With r2SCAN+U, we obtain for Ba4MnRuO8 (space group #65) a Δa/a (%) per 1% ΔV/V of 0.33, an axial strain εb (%) at a volume strain of 1% of 0.34 and a percent change in lattice parameter c per 1% change in volume of 0.33.
With r²SCAN, we obtain for BiGeSbO6 (space group #149) a Δa/a (%) per 1% ΔV/V of 0.22 and a percent change in lattice parameter c per 1% change in volume of 0.56.
With r²SCAN, we obtain for MoFe2B4 (space group #71) a Δa/a (%) per 1% ΔV/V of 0.30, an axial strain εb (%) at a volume strain of 1% of 0.35 and a percent change in lattice parameter c per 1% change in volume of 0.35.
With r²SCAN, we obtain for Mg2SnGeP4 (space group #82) a Δa/a (%) per 1% ΔV/V of 0.32 and a percent change in lattice parameter c per 1% change in volume of 0.37.
Calculations on Ge2Te2Se (space group #36) with r2SCAN+rVV10 yield a Δa/a (%) per 1% ΔV/V of 0.27, an axial strain εb (%) at a volume strain of 1% of 0.37 and a percent change in lattice parameter c per 1% change in volume of 0.36.
Calculations on Nd2MgCu2 (space group #127) with r²SCAN yield a Δa/a (%) per 1% ΔV/V of 0.31 and a percent change in lattice parameter c per 1% change in volume of 0.38.
Calculations on Ca2(CO3)F2 (space group #60) with r²SCAN yield a Δa/a (%) per 1% ΔV/V of 0.27, an axial strain εb (%) at a volume strain of 1% of 0.01 and a percent change in lattice parameter c per 1% change in volume of 0.73.
Calculations on ordered Mg0.5Zn0.5Te (space group #122) with r2SCAN+rVV10 yield a Δa/a (%) per 1% ΔV/V of 0.32 and a percent change in lattice parameter c per 1% change in volume of 0.35.
With r²SCAN, we obtain for orthorhombic Ag2SO4 (space group #70) a Δa/a (%) per 1% ΔV/V of 0.40, an axial strain εb (%) at a volume strain of 1% of 0.65 and a percent change in lattice parameter c per 1% change in volume of -0.05.
Calculations on Ce2O2Te (space group #139) with r²SCAN yield a Δa/a (%) per 1% ΔV/V of 0.27 and a percent change in lattice parameter c per 1% change in volume of 0.46.
With r²SCAN, we obtain for CsSb2F7 (space group #15) a Δa/a (%) per 1% ΔV/V of 0.04, an axial strain εb (%) at a volume strain of 1% of 0.95 and a percent change in lattice parameter c per 1% change in volume of 0.02.
Calculations on LiSmGe (space group #189) with r²SCAN yield a Δa/a (%) per 1% ΔV/V of 0.38 and a percent change in lattice parameter c per 1% change in volume of 0.23.
Calculations on Y4Rh9Si5 (space group #166) with r²SCAN yield a Δa/a (%) per 1% ΔV/V of 0.37 and a percent change in lattice parameter c per 1% change in volume of 0.26.
With r²SCAN, we obtain for MnPt2 (space group #141) a Δa/a (%) per 1% ΔV/V of 0.32 and a percent change in lattice parameter c per 1% change in volume of 0.35.
Calculations on BaCa2In6O12 (space group #174) with r²SCAN yield a Δa/a (%) per 1% ΔV/V of 0.36 and a percent change in lattice parameter c per 1% change in volume of 0.28.
With r2SCAN+rVV10, we obtain for ordered MoSe0.5S1.5 (space group #187) a Δa/a (%) per 1% ΔV/V of 0.11 and a percent change in lattice parameter c per 1% change in volume of 0.78.
Calculations on SrCaZnN2 (space group I4mm) with r²SCAN yield a Δa/a (%) per 1% ΔV/V of 0.40 and a percent change in lattice parameter c per 1% change in volume of 0.21.
Calculations on Gd2NiO4 (space group #139) with r2SCAN+U yield a Δa/a (%) per 1% ΔV/V of 0.37 and a percent change in lattice parameter c per 1% change in volume of 0.25.
With r²SCAN, we obtain for Sr3CrN3 (space group P63/m) a Δa/a (%) per 1% ΔV/V of 0.46 and a percent change in lattice parameter c per 1% change in volume of 0.09.
Calculations on Zr6O (space group #162) with r²SCAN yield a Δa/a (%) per 1% ΔV/V of 0.34 and a percent change in lattice parameter c per 1% change in volume of 0.32.
With r²SCAN, we obtain for Ta3Ge (space group P42/n) a Δa/a (%) per 1% ΔV/V of 0.32 and a percent change in lattice parameter c per 1% change in volume of 0.37.
Calculations on CaGe(PO4)2 (space group C2/c) with r²SCAN yield a Δa/a (%) per 1% ΔV/V of 0.62, an axial strain εb (%) at a volume strain of 1% of 0.07 and a percent change in lattice parameter c per 1% change in volume of 0.39.